{"compound": "AlIr2Sc", "space_group": "Fm-3m", "method": "r2SCAN meta-GGA", "unit cell volume (16 atoms) [Å³]": 238.4}
{"compound": "Mo3PN4", "space_group": "Pnma", "method": "r2SCAN+rVV10", "unit cell volume [Å³]": 337.9, "number of atoms in the cell": 32}
{"compound": "NiCo3Pd4Ge4", "space_group": "I-42m", "method": "DFT (PBEsol)", "unit cell volume (Z = 2) [Å³]": 317.4, "volume per atom [Å³]": 13.22}
{"compound": "Pb2SrBaO6", "space_group": "Imm2", "method": "AM05", "unit cell volume [Å³]": 307.9, "number of formula units Z": 2}
{"compound": "Bi2YS4Cl", "space_group": "C2/m", "method": "r2SCAN meta-GGA", "unit cell volume (Z = 2) [Å³]": 397.0}
{"compound": "CdSb2", "space_group": "I4122", "method": "r2SCAN+rVV10", "unit cell volume (12 atoms) [Å³]": 377.3}
{"compound": "HfO2", "space_group": "R-3", "method": "r2SCAN meta-GGA", "unit cell volume (hexagonal axes, Z = 18) [Å³]": 668.0}
{"compound": "BVCSn", "space_group": "P3m1", "method": "PET-OMat-S (machine-learned potential)", "unit cell volume (Z = 1) [Å³]": 52.87, "volume per atom [Å³]": 13.22}
{"compound": "Ga2Zn2Y", "space_group": "I4/mmm", "method": "r2SCAN+D3(BJ)-ATM", "unit cell volume [Å³]": 176.8, "number of atoms in the cell": 10}
{"compound": "A15 Nb3Sn", "space_group": "Pm-3n", "method": "B3LYP", "unit cell volume [Å³]": 152.4, "number of atoms in the cell": 8, "volume per atom [Å³]": 19.05}
{"compound": "wurtzite GaP", "space_group": "P6_3mc", "method": "DFT (PBE)", "unit cell volume (Z = 2) [Å³]": 83.44}
{"compound": "YCu2As2O4Se2", "space_group": "C2/m", "method": "r2SCAN meta-GGA", "unit cell volume (22 atoms) [Å³]": 363.4}
{"compound": "ZrGa2-type Al2Ti", "method": "HSE06 hybrid DFT", "unit cell volume [Å³]": 188.2, "number of formula units Z": 4, "volume per atom [Å³]": 15.68}
{"compound": "MnLi2O3", "space_group": "Cmc2_1", "method": "r2SCAN+U", "unit cell volume [Å³]": 397.4, "number of atoms in the cell": 48}
{"compound": "Na2BrCl", "space_group": "P4/mmm", "method": "LAK", "unit cell volume [Å³]": 93.93, "number of atoms in the cell": 4}
{"compound": "CoNb2Si2", "space_group": "Immm", "method": "DFT (PBEsol)", "unit cell volume [Å³]": 138.7, "number of formula units Z": 2}
{"compound": "Au2Se3", "space_group": "Fdd2", "method": "DFT (PBE)", "unit cell volume (Z = 8) [Å³]": 982.4}
{"compound": "Y3LuSi4", "space_group": "Cm", "method": "optPBE-vdW", "unit cell volume [Å³]": 343.4, "number of atoms in the cell": 16}
{"compound": "zinc-blende CdS", "space_group": "F-43m", "method": "PET-OMat-S (machine-learned potential)", "unit cell volume (Z = 4) [Å³]": 209.2}
{"compound": "In4Ag2AsPTe4", "space_group": "C222", "method": "vdW-DF-cx", "unit cell volume [Å³]": 767.7, "number of atoms in the cell": 24}
{"compound": "β-As2Te3", "space_group": "R-3m", "method": "r2SCAN+D4", "unit cell volume (hexagonal axes, 15 atoms) [Å³]": 428.0}
{"compound": "NbTa3C2", "space_group": "P3m1", "method": "r2SCAN meta-GGA", "unit cell volume (6 atoms) [Å³]": 83.29}
{"compound": "Sc8Ni2Ru", "space_group": "C2/m", "method": "r2SCAN meta-GGA", "unit cell volume [Å³]": 432.3, "number of formula units Z": 2}
{"compound": "InTi2NbB", "space_group": "P4/mmm", "method": "PET-OMat-S (machine-learned potential)", "unit cell volume [Å³]": 82.86, "number of formula units Z": 1, "volume per atom [Å³]": 16.57}
{"compound": "CeLaTa2S2", "space_group": "P4mm", "method": "DFT-LDA", "unit cell volume (6 atoms) [Å³]": 135.3}
{"compound": "Au2RbCsS4", "space_group": "P4/m", "method": "DFT-LDA", "unit cell volume [Å³]": 204.3, "number of formula units Z": 1}
{"compound": "Pd7Al8", "space_group": "Pm-3m", "method": "r2SCAN meta-GGA", "unit cell volume (15 atoms) [Å³]": 221.5}
{"compound": "Ti2SnPb3O9", "space_group": "Pmm2", "method": "r2SCAN meta-GGA", "unit cell volume [Å³]": 196.4, "number of formula units Z": 1}
{"compound": "Pd3RuP5", "space_group": "Pc", "method": "r2SCAN+rVV10", "unit cell volume [Å³]": 1125, "number of atoms in the cell": 72, "volume per atom [Å³]": 15.63}
{"compound": "Ti2Nb3Cu5", "space_group": "P4/mmm", "method": "HSE06 hybrid DFT", "unit cell volume (10 atoms) [Å³]": 146.3}
{"compound": "Os2GdSi2", "space_group": "I4/mmm", "method": "DFT (PBEsol)", "unit cell volume (Z = 2) [Å³]": 165.5}
{"compound": "AlB2-type MgB2", "method": "revPBE+D3(BJ)", "unit cell volume (Z = 1) [Å³]": 27.71}